First-principles data

rhombohedral SrHfP₂ [R-3m, rhombohedral]
functional: r²SCAN
volume of the unit cell (hexagonal axes): 272.8 Å³
number of atoms in the cell: 12

tetragonal Ti₄AgAl₅ [P4/mmm, tetragonal]
functional: GGA-PBEsol
volume of the unit cell: 158.1 Å³
number of atoms in the cell: 10

KRbAgRhF6 [F-43m]
functional: r²SCAN
volume of the unit cell: 644.5 Å³
number of formula units Z: 4

triclinic K₂B₄O₇ [P-1, triclinic]
functional: r²SCAN+rVV10
volume of the unit cell (Z = 4): 655.2 Å³
volume per atom: 12.60 Å³